DFT results

formula; space group; theory; remark; result
CuBiS2; P4/mmm; DFT-PBE; -; "unit cell volume 84.30 Å³; number of atoms in the cell 4"
Sr3Ag2Zn2Sb4; P-3m1; DFT-PBEsol; -; unit cell volume (11 atoms) 299.5 Å³
K3TaSe6; P1; DFT-r2SCAN; -; "unit cell volume 651.8 Å³; number of atoms in the cell 20"
ScAuF6; R-3; DFT-PBEsol; doubtful; "unit cell volume (hexagonal axes) 362.2 Å³; number of formula units Z 3"